DFT results

Te4 Zr1 [P21/m] by r²SCAN+rVV10 -> exfoliation energy per unit area 18.5 meV/Å^2
Ga2 S3 [P-3m1] by r²SCAN+rVV10 -> exfoliation energy per unit area 18.2 meV/Å^2
Au2 S3 Si1 [Cmc21] by r²SCAN+rVV10 -> exfoliation energy per unit area 20.4 meV/Å^2, exfoliation energy 78 meV/atom, depth of the monolayer valence band maximum below the vacuum level 5.60 eV
Ba1 Ir1 Sr3 [Cmc21] by r²SCAN+rVV10 -> exfoliation energy per unit area 42.7 meV/Å^2, exfoliation energy 259 meV/atom, Fermi-level DOS of the isolated layer 0.84 per eV per atom, monolayer WF 2.48 eV, monolayer thickness between outermost atomic centers 4.94 Å
S4 Sn3 [R-3m] by r²SCAN+rVV10 -> exfoliation energy per unit area 19.7 meV/Å^2, exfoliation energy E_exf (dispersion term omitted) 4.98 meV/Å^2
O8 P2 W1 [Pnma] by r²SCAN+rVV10 -> exfoliation energy per unit area 36.6 meV/Å^2, exfoliation energy 57 meV/atom, depth of the monolayer valence band maximum below the vacuum level 9.69 eV, monolayer EA 7.19 eV
Sn1 Te1 [Pnma] by r²SCAN+rVV10 -> exfoliation energy per unit area 28.3 meV/Å^2
IrSF [R3m] by r²SCAN+rVV10 -> exfoliation energy per unit area 23.6 meV/Å^2, exfoliation energy 76 meV/atom, E_exf (lower-energy stacking) 26.3 meV/Å^2, electrostatic potential step across the monolayer 0.93 eV
Mn1 P1 S3 [C2/m] by r²SCAN+rVV10 -> exfoliation energy per unit area 16.2 meV/Å^2, exfoliation energy 51 meV/atom, depth of the monolayer valence band maximum below the vacuum level 6.20 eV, monolayer EA 4.13 eV, monolayer thickness between outermost atomic centers 3.24 Å
Ta7S12 [C2/m] by r²SCAN+rVV10 -> exfoliation energy per unit area 27.09 meV/Å^2
P1 S1 Sb1 [P1] by r²SCAN+rVV10 -> exfoliation energy per unit area 19.0 meV/Å^2, exfoliation energy 97 meV/atom, electrostatic potential step across the monolayer 0.06 eV
Sb1 Sn1 Te3 [P21/m] by r²SCAN+rVV10 -> exfoliation energy per unit area 21.1 meV/Å^2, exfoliation energy 66 meV/atom, Fermi-level DOS of the isolated layer 0.42 per eV per atom, monolayer WF 4.98 eV, monolayer thickness between outermost atomic centers 7.41 Å